When NaY3SiS7 (P6_3) (at 300 K) is calculated with DFT-r2SCAN, the cutoff frequency for 50% of the phonon heat transport is 47 cm^-1 and the cutoff frequency for 90% of the phonon heat transport is 128 cm^-1.
We ran DFT-r2SCAN on Sc3Pd4Ag (R-3m) and found that its reflectance at 450 nm is 31 %, its reflectance at 550 nm is 36 %, its reflectance at 633 nm is 43 % and its reflectance at 650 nm is 47 %.
When a Pb_{In} center in amorphous In–Ga–Zn–O (14.3 at.% In, 14.3 at.% Ga, 14.3 at.% Zn and 57.1 at.% O) (mean over sites) is calculated with DFT-HSE06 (remark: this method failed its lab check; a learned potential made the glass), the (0/+1) defect level above the top of the valence band is 2.11 eV, the (0/+1) defect level below the bottom of the conduction band is 0.58 eV, the (−1/0) defect level above the top of the valence band is 1.77 eV, the (−1/0) defect level below the bottom of the conduction band is 0.92 eV, the (−1/+1) defect level above the top of the valence band is 1.94 eV and the (−1/+1) defect level below the bottom of the conduction band is 0.75 eV.
We ran DFT-HSE06 on MnIr2Ga (Fm-3m) and found that its DOS near EF (about ±0.2 eV) is 0.282 states/eV per atom, its spin polarisation near the Fermi level is 50.74 % and its highest spin moment of any atom is 4.107 μ_B.
When Zn2SnS4 (P-42m) is calculated with DFT-r2SCAN, the hull distance is 48 meV atom⁻¹, the atomisation energy per atom is 3.30 eV/atom, the ρ_calc is 4.02 g/cm3 and the formation energy E_f calculated with spin–orbit coupling (SOC) is -0.722 eV/atom.
When RbNa(SH)2 (I4/m) is calculated with DFT-r2SCAN, the hull distance is 11 meV atom⁻¹, the atomisation energy per atom is 2.92 eV/atom and the ρ_calc is 2.29 g/cm3.
When MgZnSn2As4 (I-4) is calculated with GW (G₀W₀@r2SCAN), the calculated band gap is 1.04 eV.
We ran DFT-r2SCAN on Ba2CaBiO6 (R-3) and found that its magnetic moment per atom is 0.10 μB per atom.
We ran r2SCAN+rVV10 on C10H10Cl2N2O8 (P21/c) and found that its splitting of the top two valence bands is 0.00 eV.
We ran DFT-r2SCAN on Y6PSe5 (C2/m) and found that its (ρλ)_max (worst transport axis) is 31.7 ×10⁻¹⁶ Ω m².
When Pu2NSCl2 (Pmc2_1) is calculated with DFT-HSE06, the calculated band gap is 1.15 eV.
We ran DFT-r2SCAN on Ca2Pt2Sn3 (C2/m) and found that its E_f is -0.77 eV/atom.
When Fe5Al3 (Cmmm) is calculated with DFT-r2SCAN, the plasma energy is 5.13 eV, the root-mean-square Fermi velocity is 4.33 ×10⁵ m/s, the ρλ is 10.9 ×10⁻¹⁶ Ω m², the ħω_p,min is 4.80 eV, the maximum plasma frequency is 5.63 eV and the ρλ along the most favorable axis is 10.1 ×10⁻¹⁶ Ω m².
We ran DFT-r2SCAN on CdAlSbTe (R3m) (temperature: 900, carriers: electrons, doping: 19) and found that its polar optical phonon scattering rate of electrons in the pure crystal at 900 K is 76.7 per ps, its electron deformation potential is 5.0 eV and its high-frequency dielectric constant used as input to AMSET is 9.0.
We ran PET-OMat-S (machine-learned potential) on NiCo2Pd (P4mm) and found that its K0 is 177 GPa.
We ran r2SCAN+rVV10 on KMgScS3 (P2_1/m) and found that its Mg quadrupolar coupling constant CQ (absolute value) is 4.94 MHz, its maximum magnesium nuclear quadrupole resonance (NQR) frequency is 1.42 MHz, its principal component of the electric field gradient at the scandium site is 1.66 ×10²¹ V/m², its ηQ(Sc) is 0.73, its Sc quadrupolar coupling constant CQ (absolute value) is 8.84 MHz and its maximum scandium nuclear quadrupole resonance (NQR) frequency is 1.79 MHz.